LiSrP (space group P63/mmc) was studied in WC, where its bulk modulus equals 48 GPa.
BiRhSc (space group F-43m) was studied in r2SCAN, where its bulk modulus equals 109 GPa.
Ga3ZnAs3Te (space group R3m) was studied in r2SCAN+rVV10, where its bulk modulus equals 67 GPa.
Be3Zn5S7Se (space group P3m1) was studied in PET-MAD-S 1.6 (machine-learned potential), where its bulk modulus equals 79 GPa.
CuSiAsTe (space group R3m) was studied in PET-OMat-S (machine-learned potential), where its bulk modulus equals 59 GPa.
Within r2SCAN, ZnPt8Pd2 (space group C2/m) is found to have a bulk modulus of 242 GPa.
Al3MgLa12 (space group P4/mmm) was studied in r2SCAN, where its bulk modulus equals 36 GPa.
Within r2SCAN, CoNi2Cu (space group P4/mmm) is found to have a bulk modulus of 200 GPa.
BiY3S6 (space group P21/m) was studied in r2SCAN, where its bulk modulus equals 71 GPa.
Within r2SCAN, Ca2Pd3Al (space group R-3m) is found to have a bulk modulus of 93 GPa.
La2AuAl3 (space group P63/mmc) was studied in r2SCAN, where its bulk modulus equals 80 GPa.
Zn2AgSr (space group Pmn21) was studied in r2SCAN, where its bulk modulus equals 45 GPa.
Within r2SCAN, Al4Mn3 (space group C2/m) is found to have a bulk modulus of 73 GPa.
Within r2SCAN+rVV10, Mg2In2SeS4 (space group P-3m1) is found to have a bulk modulus of 43 GPa.
Ag2Pt6B (space group Fm-3m) was studied in PBEsol, where its bulk modulus equals 231 GPa.
ZnCo3Ti2 (space group P4/mmm) was studied in r2SCAN, where its bulk modulus equals 158 GPa.
Within r2SCAN, ordered Sr0.25Ca0.75Mg (space group P4/mmm) is found to have a bulk modulus of 25 GPa.
Pd2BaGeAs (space group I4/mmm) was studied in r2SCAN, where its bulk modulus equals 82 GPa.
Within r2SCAN, WTa (space group Fd-3m) is found to have a bulk modulus of 259 GPa.
Within r2SCAN, Y2CS (space group R-3m) is found to have a bulk modulus of 110 GPa.
SrPtZn (space group Pnma) was studied in r2SCAN, where its bulk modulus equals 73 GPa.
Cd2Ba2AsSbF2 (space group P4mm) was studied in PET-MAD-S 1.6 (machine-learned potential), where its bulk modulus equals 44 GPa.
Within r2SCAN+rVV10, RbCsSiTe3 (space group P21/c) is found to have a bulk modulus of 12 GPa.
Within PBEsol, Zn2Ni6N (space group Fm-3m) is found to have a bulk modulus of 210 GPa.
TiMn2O6 (space group P-31m) was studied in r2SCAN+U, where its bulk modulus equals 243 GPa.
Within r2SCAN, MgAl4S7 (space group F-43m) is found to have a bulk modulus of 60 GPa.
Ti3HgC2 (space group P63/mmc) was studied in r2SCAN, where its bulk modulus equals 163 GPa.
Within r2SCAN, In3CsF10 (space group Pmma) is found to have a bulk modulus of 48 GPa.
strontium yttrium oxide (space group Fd-3m) was studied in PBEsol, where its bulk modulus equals 117 GPa.
V2Co3Si (space group P63/mmc) was studied in r2SCAN, where its bulk modulus equals 175 GPa.
BiGa2Mg5 (space group I4/mcm) was studied in r2SCAN, where its bulk modulus equals 31 GPa.
Ru2YGeC (space group Cmcm) was studied in r2SCAN, where its bulk modulus equals 181 GPa.